DFT results

compound	space group	theory	remark	result
PbSnTe2	Amm2	rev-vdW-DF2	-	unit cell volume 262.6 Å³; number of formula units Z 2
GeSi9C2	Cm	r²SCAN	-	unit cell volume (24 atoms) 397.9 Å³
ordered YScSe1.5S0.5	Pm	r²SCAN	-	unit cell volume (8 atoms) 172.5 Å³
Ni14 Si1 Ti1	C2/m	r²SCAN	-	unit cell volume 1030 Å³; number of atoms in the cell 96
Ga6As3P2Sb	Cm	PET-MAD-S 1.6 (machine-learned potential)	-	unit cell volume 551.9 Å³; number of formula units Z 2
Cd1 Mn1 S3 Zn1	Imm2	PET-OMat-S (machine-learned potential)	not the ground state	unit cell volume (Z = 2) 272.0 Å³
Au1 Co2 Cu1 Pt4	P4mm	r²SCAN	-	unit cell volume (8 atoms) 113.1 Å³
Cd2 Pb1 S1 Te2	P3m1	GGA-PBEsol	-	unit cell volume 206.5 Å³; number of formula units Z 1; volume per atom 34.41 Å³
Bi3 Li10 Sb2 Tl5	R-3m	GGA-PBE	-	unit cell volume (hexagonal axes) 1359 Å³; number of atoms in the cell 60
Ag2 Cl6 Ti1	R-3	vdW-DF3-opt1	-	unit cell volume (hexagonal axes, 27 atoms) 593.3 Å³; volume per atom 21.97 Å³
Ti2S3Se	P3m1	PBE+D3(BJ)	-	unit cell volume (6 atoms) 115.2 Å³; volume per atom 19.21 Å³
Li2PbAl	P4/mmm	GGA-PBE	-	unit cell volume (4 atoms) 76.50 Å³; volume per atom 19.13 Å³
ordered Ga0.875Al0.125Sb	F-43m	HSE	-	unit cell volume (64 atoms) 1853 Å³; volume per atom 28.95 Å³
Mg3 Mo1 N3	Cmcm	PET-OMAD-S (machine-learned potential)	-	unit cell volume 332.6 Å³; number of atoms in the cell 28
As2 Ni2 Zr1	P-3m1	r2SCAN+rVV10	-	unit cell volume (Z = 1) 79.52 Å³
La3CuZrS7	P63	PET-OMat-S (machine-learned potential)	-	unit cell volume 579.4 Å³; number of atoms in the cell 24
CuPt-ordered InGaP2	R3m	GGA-PBE	-	unit cell volume (hexagonal axes) 284.4 Å³; number of formula units Z 3
Cr1 Nb2 Rh1	P4/mmm	GGA-PBEsol	-	unit cell volume (4 atoms) 59.74 Å³
Ba5 Cr2 O15 V3	Cm	PBE+U	-	unit cell volume 677.0 Å³; number of atoms in the cell 50
Mo1 Re1 Se4	P-6m2	PBE+D3(BJ)	-	unit cell volume 116.6 Å³; number of formula units Z 1
ordered Co2WSi0.5Ge1.5	Amm2	GGA-PBEsol	-	unit cell volume (20 atoms) 258.1 Å³; volume per atom 12.90 Å³
CsCl-type caesium iodide	Pm-3m	optB88-vdW	-	unit cell volume 94.00 Å³; number of atoms in the cell 2
ZrFe2In	P4/mmm	DFT-LDA	-	unit cell volume 57.39 Å³; number of atoms in the cell 4
ordered Hf0.5Zr1.5Mo3Cr	R3m	r²SCAN	-	unit cell volume (hexagonal axes) 624.6 Å³; number of atoms in the cell 36
Ba2 O3 Zn1	P-3m1	DFT-LDA	-	unit cell volume (Z = 1) 96.00 Å³
ScGa3O3	P-4m2	r²SCAN	-	unit cell volume 95.83 Å³; number of atoms in the cell 7
Sc3 Se5	C2/m	r2SCAN+rVV10	-	unit cell volume (Z = 10) 1924 Å³; volume per atom 24.05 Å³
Dy1 O6 Pr3	R-3	r²SCAN	-	unit cell volume (hexagonal axes, 60 atoms) 1022 Å³; volume per atom 17.03 Å³
Al2 As4 Ga4 P1 Sb1	C2	GGA-PBEsol	-	unit cell volume 557.1 Å³; number of atoms in the cell 24
Al1 Ge1 Te3	P-31m	HSE06+D3	-	unit cell volume (Z = 2) 277.1 Å³
C6 Hf1 Nb5	C2/m	r²SCAN	-	unit cell volume (Z = 2) 274.3 Å³; volume per atom 11.43 Å³
titanium(II) oxide (TiO)	P-62m	r2SCAN+rVV10	-	unit cell volume (Z = 3) 61.14 Å³